Within r2SCAN+rVV10, rhombohedral BiLa2Te (space group R-3m, no. 166) is found to have an elastic constant (C11) of 96.2 GPa, an elastic constant (C12) of 29.4 GPa, an elastic constant (C13) of 45.2 GPa, an elastic constant (C33) of 77.6 GPa, an elastic constant (C44) of 49.0 GPa and an elastic constant (C14) of 22.6 GPa.

tetragonal SnAu3Pd12 (space group P4/mmm, no. 123) was studied in r2SCAN, where its states at the Fermi level equals 0.94 per eV per atom.

Within r2SCAN+rVV10, orthorhombic MgRb2Po2 (space group Ibam, no. 72) is found to have a quadrupole coupling size (Mg) of 1.36 MHz, a highest NQR line (Mg) of 0.398 MHz, a field gradient Vzz (Po) of -23.7 ×10²¹ V/m² and a field gradient's asymmetry (Po) of 0.33.

Within r2SCAN+rVV10, NdPO4 (space group P21/c) is found to have an elastic constant C33 of 219 GPa, an elastic constant C44 of 59.0 GPa and an elastic constant C66 of 55.6 GPa.

Within r2SCAN, monoclinic Hg2Rb2TeO6 (space group C2/m, no. 12) is found to have an energy above hull of 34 meV/atom, a cohesive energy of 3.05 eV/atom, a density of 6.85 g/cm³ and a formation energy with spin-orbit coupling of -1.067 eV/atom.

monoclinic In3LaS6 (space group P21/m, no. 11) was studied in r2SCAN, where its electron mass (at 4° from [10−1]) equals 0.21 m_e, its electron mass (along b) equals 0.22 m_e and its electron mass (at 2° from [101]) equals 0.39 m_e.

Ti2PS10 (space group P21212) was studied in r2SCAN+rVV10, where its mean Bader basin volume (Ti) equals 8.8 Å³, its mean Bader basin volume (P) equals 10.0 Å³ and its mean Bader basin volume (S) equals 26.1 Å³.

SrPtIrO6 (space group P312) was studied in r2SCAN shifted to the HSE06 gap, where its calculated onset above band gap equals 0.22 eV, its onset of direct absorption at 10 per μm equals 1.87 eV, its direct absorption at 589 nm equals 59 per μm and its efficiency of an ideal solar cell 0.5 μm thick by direct absorption equals 24.5 %.

orthorhombic HfAlCuS4 (space group Imma, no. 74) was studied in HSE06, where its calculated band gap equals 1.08 eV.

Within the study of a defect (r2SCAN, against HSE06's band edges, with one trapped carrier's self-interaction removed), interstitial H in PaSbO5 (space group C2/c) is found to have a defect's formation energy in mid-gap, under the growth that favours it of 0.16 eV.

Within PBEsol+DMFT, rhombohedral IrFe3Si4 (space group R3, no. 146) is found to have a largest lasting moment of a d shell in the paramagnet of 0.481 μB and a largest instantaneous moment of a d shell of 1.673 μB.

Within r2SCAN, orthorhombic NiYbB4 (space group Pbam, no. 55) is found to have a calculated band gap with spin-orbit coupling of 0.00 eV.

tetragonal Co4W (space group I4/m, no. 87) was studied in PET-OMat-S (machine-learned potential), where its elastic constant C44 equals 162.0 GPa, its Poisson's ratio (Hill average) equals 0.281, its longitudinal speed of sound in a polycrystal equals 5.460 km/s, its transverse speed of sound in a polycrystal equals 3.016 km/s and its elastic Debye temperature equals 442.5 K.

Within r2SCAN with HSE06 band edges, antisite P on the Ga sublattice in CuAu-type In0.5Ga0.5P is found to have a zero phonon line (electron capture at charge +2) of 0.94 eV, a relaxation energy (electron capture at charge +2) of 0.31 eV, a mean phonon energy (electron capture at charge +2) of 29 meV, a lower bound on the Huang Rhys factor (electron capture at charge +2) of 10.6, a classical barrier to nonradiative capture (electron capture at charge +2) of 0.33 eV and an emission peak if radiative (electron capture at charge +2) of 0.63 eV.

orthorhombic CuNa2P (space group Cmcm, no. 63) was studied in an optimally tuned hybrid with spin-orbit coupling, where its calculated band gap equals 1.48 eV.

Lu6UO12 (space group R-3) was studied in r2SCAN, where its mean phonon frequency (Lu) equals 136 cm-1, its mean phonon frequency (U) equals 175 cm-1 and its mean phonon frequency (O) equals 415 cm-1.

triclinic V4MgCu3O14 (space group P1, no. 1) was studied in r2SCAN, where its shear modulus equals 31.1 GPa, its Young's modulus equals 82.0 GPa, its Poisson ratio equals 0.32, its density equals 3.64 g/cm³, its hydrostatic bulk modulus equals 63.3 GPa and its universal anisotropy index equals 2.2.

Within PET-MAD-S 1.6 (machine-learned potential), hexagonal pentacopper silicide (Cu5Si) (space group P-62m, no. 189) (remark: without LO-TO splitting) is found to have a highest zone-center phonon frequency of 293 cm-1.

PtSeS (space group P3m1) was studied in r2SCAN+rVV10, where its field gradient Vzz (Se) equals -8.72 ×10²¹ V/m², its field gradient's asymmetry (Se) equals 0.00, its field gradient Vzz (S) equals -5.36 ×10²¹ V/m², its field gradient's asymmetry (S) equals 0.00, its quadrupole coupling size (S) equals 9.00 MHz and its highest NQR line (S) equals 4.50 MHz.

Within r2SCAN+U, tavorite iron fluorosulfate (space group C2/c, no. 15) is found to have a highest phonon frequency of 1246 cm-1, a highest longitudinal phonon frequency at gamma of 1242 cm-1, a mean phonon frequency of 473 cm-1, a Debye temperature of the mean phonon frequency of 908 K, a widest phonon gap of 385 cm-1 and a zero point energy of 88.0 meV/atom.

a (100)-oriented tetragonal Al2GaV5 surface (space group I4/mmm, no. 139) (7.3 Å thin film) was studied in PBEsol, where its surface energy equals 2.14 J/m2.

Within r2SCAN+rVV10, rhombohedral BaNa4P2 (space group R-3m, no. 166) is found to have an electron density of states mass of 0.19 m_e, an effective density of conduction states at 300 K of 2.1e+18 per cm³, a distance to the next conduction band of 1.32 eV, a hole mass of 1.1 m_e, a hole density of states mass of 3.0 m_e and an effective density of valence states at 300 K of 1.3e+20 per cm³.

orthorhombic Mn4Hf3P4 (space group Immm, no. 71) was studied in r2SCAN, where its mean Bader basin volume (Hf) equals 13.1 Å³, its mean Bader basin volume (Mn) equals 11.3 Å³ and its mean Bader basin volume (P) equals 17.9 Å³.

Within r2SCAN, LaNi4As2 (space group P42/mnm) is found to have a bulk modulus of 142 GPa.